[r²SCAN] PtB in P63/mmc: unit cell volume = 96.80 Å³, number of formula units Z = 4
[HSE] Ba2Ga in I4/mcm: unit cell volume = 536.8 Å³, number of atoms in the cell = 12, volume per atom = 44.73 Å³